Simulation summary

r²SCAN predicts that Ni$_2$IrSn$_4$ (space group R$\bar{3}$m, no. 166) has a plasma frequency ω$_p$ of 5.68 eV, a v$_F$,rms of 7.93 ×10⁵ m/s, a ρ$_{0λ}$ product of 12.4 ×10⁻¹⁶ Ω m², a minimum plasma frequency of 4.05 eV, a max. plasma freq. of 6.34 eV and a best-axis ρλ of 10.1 ×10⁻¹⁶ Ω m².